Simulation summary

formula & symmetry & theory & result \\
\hline
MnO$_4$Se & P2$_1$/m & r2SCAN meta-GGA & cell volume V (Z = 2) 147.2 Å³ \\
TiScN & Pnma & DFT (PBEsol) & cell volume V (Z = 4) 167.3 Å³ \\
ZrGeSi$_2$O$_8$ & P3 & rigid-ion Morse (force field) & cell volume V 243.9 Å³; number of formula units Z 1 \\
Bi4Ge3O12 & I-43d & r²SCAN+rVV10 & cell volume V (76 atoms) 1147 Å³ \\
Re$_3$Ge$_7$ & Cmcm & r2SCAN meta-GGA & cell volume V 645.2 Å³; number of atoms in the cell 40 \\
CuPtSc & Cmcm & PET-OMat-S (machine-learned potential) & cell volume V 200.1 Å³; number of formula units Z 4 \\
AuCl3 & P21/c & HSE06+D3 & cell volume V (Z = 4) 456.5 Å³ \\
NpGaPbO$_5$ & C2/c & r2SCAN meta-GGA & cell volume V 496.3 Å³; number of atoms in the cell 32 \\
Sn$_2$Al$_3$Rh$_4$ & I4/mmm & r2SCAN meta-GGA & cell volume V 279.5 Å³; number of atoms in the cell 18 \\
Hf$_3$SiO$_4$ & Imm2 & DFT (PBEsol) & cell volume V 194.0 Å³; number of atoms in the cell 16 \\
W$_2$TeS$_3$ & P3m1 & r2SCAN meta-GGA & cell volume V 124.1 Å³; number of formula units Z 1; volume per atom 20.68 Å³ \\
MgBeS2 & Pna21 & HSE06 hybrid DFT & cell volume V 289.6 Å³; number of atoms in the cell 16 \\
Al$_5$InP$_6$ & P31m & MACE-MPA-0+D3(BJ) (machine-learned potential) & cell volume V 253.2 Å³; number of atoms in the cell 12 \\
B3 TiC & - & PET-MAD-S 1.6 (machine-learned potential) & cell volume V 104.9 Å³; number of formula units Z 4 \\
TeO3 & R-3c & DFT (PBEsol) & cell volume V (hexagonal axes, Z = 6) 280.3 Å³; volume per atom 11.68 Å³ \\
AuAg$_3$Cl$_4$ & I4/mmm & PET-OMat-S (machine-learned potential) & cell volume V 355.7 Å³; number of atoms in the cell 16; volume per atom 22.23 Å³ \\